First-principles data

When SrCa3Ru4O12 (Pm) is calculated with DFT (r2SCAN), the volume of the unit cell is 231.2 Å³, the number of atoms in the cell is 20 and the volume per atom is 11.56 Å³.
We ran DFT (PBEsol) on ordered Ba₀.₅Sr₀.₅ZrO₃ (Cmmm, #65) and found that its volume of the unit cell (20 atoms) is 284.3 Å³.
We ran CHGNet 0.3.0 (machine-learned potential) on ZrTe (P6̄m2, #187) (remark: doubtful: it relaxed to a cell whose proportions differ from the given one's by over 8%) and found that its volume of the unit cell (Z = 1) is 48.69 Å³.
When Fe₂MnPd₃Ni₂ (Amm2, #38) is calculated with DFT (PBEsol) (remark: not the ground state), the volume of the unit cell is 204.0 Å³ and the number of atoms in the cell is 16.
When ThCu₂Ge₂ (I4/mmm, #139) is calculated with DFT (r2SCAN), the volume of the unit cell is 175.4 Å³ and the number of atoms in the cell is 10.
When β-Mg₂P₂O₇ (C2/m, #12) is calculated with DFT (PBEsol), the volume of the unit cell is 235.8 Å³ and the number of formula units Z is 2.
We ran DFT (PBE) on Co₂PtPd (Pmmm, #47) and found that its volume of the unit cell (Z = 1) is 53.63 Å³.
We ran DFT (r2SCAN) on Fe₅Sn (P3̄m1, #164) and found that its volume of the unit cell (6 atoms) is 78.84 Å³.